DFT results

With r²SCAN, we obtain for Lu2ZnO4 in C2/m a vib. entropy (50 K) of 14.7 J/(mol K), a vib. entropy (100 K) of 47.6 J/(mol K), a vib. entropy (200 K) of 112.0 J/(mol K), a vib. entropy (298 K) of 163.1 J/(mol K), a vib. entropy (600 K) of 271.6 J/(mol K) and a vib. entropy (1000 K) of 357.7 J/(mol K).